{"compound": "tetragonal MgFeRhO4", "space_group": "P4122", "method": "r2SCAN+U", "main component Vzz of the EFG tensor at Rh [×10²¹ V/m²]": 1.22, "Rh quadrupolar asymmetry parameter ηQ": 0.86}